Calculated properties

SSiTe (space group #2) was studied in r²SCAN, without spin-orbit coupling, at 300 K, where its electron DOS mass equals 1.51 m_0 and its hole density-of-states effective mass equals 3.27 m_0.